First-principles data

1. Ag1 Ga1 Mg2 Te4 (space group No. 121): r²SCAN's bands fitted to HSE06's (with spin-orbit coupling) bandgap of the input band structure (HSE06 with SOC) 1.91 eV
2. As1 P1 Zn2 (space group No. 29), temperature: 600, bands: hse06, carriers: electrons, doping: 19: r²SCAN's bands fitted to HSE06's (with spin-orbit coupling) bandgap of the input band structure (HSE06 with SOC) 1.06 eV
3. Cu2 Hg1 Si1 Te4 (space group No. 121), temperature: 600, bands: hse06, carriers: electrons, doping: 19: r²SCAN's bands fitted to HSE06's (with spin-orbit coupling) bandgap of the input band structure (HSE06 with SOC) 0.76 eV
4. Rh1 Sn1 Ta1 (space group No. 216): r²SCAN's bands fitted to HSE06's (with spin-orbit coupling) bandgap of the input band structure (HSE06 with SOC) 1.45 eV